Calculated properties

formula & method & remark & result \\
\hline
amorphous Ca68Zr20B7Mg5 & r²SCAN & a learned potential made the glass; the alloy has partly unmixed; this method failed its lab check & total thermal conductivity (100 K) 2.42 W/(m K); total thermal conductivity (150 K) 3.50 W/(m K); total thermal conductivity (200 K) 4.55 W/(m K); total thermal conductivity (250 K) 5.59 W/(m K); total thermal conductivity (400 K) 8.64 W/(m K); total thermal conductivity (500 K) 10.6 W/(m K) \\
glassy Zr$_{54}$Ni$_{46}$ & r²SCAN & a learned potential made the glass; this method failed its lab check & total thermal conductivity (600 K) 9.61 W/(m K) \\
glassy W$_{62}$B$_{38}$ & r²SCAN & a learned potential made the glass; this method failed its lab check & total thermal conductivity (600 K) 9.71 W/(m K) \\
amorphous Zr55Al27Ni18 & r²SCAN & a learned potential made the glass; this method failed its lab check & total thermal conductivity (100 K) 1.73 W/(m K); total thermal conductivity (150 K) 2.44 W/(m K); total thermal conductivity (200 K) 3.12 W/(m K); total thermal conductivity (250 K) 3.79 W/(m K); total thermal conductivity (400 K) 5.82 W/(m K); total thermal conductivity (500 K) 7.19 W/(m K) \\